Computed values

crystal; space group; method; remark; result
K5AuP2; #194; r²SCAN+SOC; The undoped crystal's own electrons and holes change the coefficient by 10 μV/K or more up to 10¹⁸ per cm³ at 600 K and up to 10¹⁹ at 900 K, and the second set's often at heavier doping and lower temperature too. Those values, of which some even have their sign reversed, hang on the gap, and on giving electrons and holes the same relaxation time. r2SCAN usually makes a gap too narrow. HSE06 gives these bands a gap of 1.23 eV; "equilibrium electron-hole pair density of the undoped crystal at 600 K 2.9e+16 cm⁻³; equilibrium electron-hole pair density of the undoped crystal at 900 K 9e+17 cm⁻³"
BaCa2As2; P-3m1; r²SCAN+SOC; -; equilibrium electron-hole pair density of the undoped crystal at 900 K 1e+16 cm⁻³
Zr3Ni2Pd2Sb4; #6; HSE06+SOC; -; "equilibrium electron-hole pair density of the undoped crystal at 300 K 4.7e+20 cm⁻³; equilibrium electron-hole pair density of the undoped crystal at 600 K 5.5e+20 cm⁻³; equilibrium electron-hole pair density of the undoped crystal at 900 K 6.7e+20 cm⁻³"
MgSc2HfN4; P2/m; HSE06+SOC; -; "equilibrium electron-hole pair density of the undoped crystal at 600 K 3.2e+16 cm⁻³; equilibrium electron-hole pair density of the undoped crystal at 900 K 7.1e+17 cm⁻³"
Ca2Mg2GeSi; #99; r²SCAN+SOC; The undoped crystal's own electrons and holes change the coefficient by 10 μV/K or more up to 10¹⁸ per cm³ at 300 K, up to 10¹⁹ at 600 K and up to 10²⁰ at 900 K, and the second set's often at heavier doping and lower temperature too. Those values hang on the gap, and on giving electrons and holes the same relaxation time. r2SCAN usually makes a gap too narrow. HSE06 gives these bands a gap of 0.45 eV; "equilibrium electron-hole pair density of the undoped crystal at 300 K 1.5e+17 cm⁻³; equilibrium electron-hole pair density of the undoped crystal at 600 K 7.4e+18 cm⁻³; equilibrium electron-hole pair density of the undoped crystal at 900 K 3.6e+19 cm⁻³"